compound, space group, functional, remark, magnetic moment per formula unit [μB]
FeCo₂PdN, "P4/mmm, tetragonal", OFR2, -, 6.21
CsSr₅N₁₀, "Cmme, orthorhombic", r2SCAN+rVV10, -, 0.00
V₂MoAl, "Ama2, orthorhombic", r2SCAN meta-GGA, -, 1.0
CrIr5P, P4/mmm, r2SCAN meta-GGA, -, 1.29
PrNi₂Sb₂, "I4/mmm, tetragonal", DFT (PBEsol), not the ground state, 2.24
Ni₂AlGe, "Fm-3m, cubic", DFT (PBE), -, 0.00
Mn₃Co, "P-1, triclinic", r2SCAN meta-GGA, -, 0.00
CoS2O7, P-1, AM05, another spin order may be lower, 3.0
CdV2Se4, Fd-3m, HSEsol, another spin order may be lower, 4.00
Y₂Fe₂Cl, "P6₃/mmc, hexagonal", r2SCAN meta-GGA, the magnetic order is undecided, 1.89
L12 UAl₃, -, DFT-LDA, -, 0.00
NaCl-type BaSe, -, HSEsol, -, 0.00
pyrochlore Mn₂Sc₂O₇, -, HSE06 hybrid DFT, -, 6.00
Ac₂InWO₃N₃, "R3, rhombohedral", r2SCAN meta-GGA, -, 0.00
CsCl-type YAg, -, r2SCAN meta-GGA, -, 0.00
Y₂CuB₂, "Cmmm, orthorhombic", r2SCAN meta-GGA, -, 0.51
C11b MoSi₂, -, r2SCAN+rVV10, -, 0.00
Pb4O(PO4)2, C2, DFT (PBE), -, 0.00
BaSrTa₂O₇, "Immm, orthorhombic", HSE06 hybrid DFT, -, 0.00
Lu4GdPd2In4, Pbam, PBE+U, another spin order may be lower, 7.55
Cu₂IO₆, "C2/c, monoclinic", r2SCAN+rVV10, -, 0.00
Ca5Ir3S9O3, P-62m, vdW-DF-cx, -, 0.01
Ti₅Re₂Zn, "P4/mmm, tetragonal", r2SCAN meta-GGA, -, 0.00
Zr₂CoAg₂, "I4/mmm, tetragonal", r2SCAN meta-GGA, -, 0.00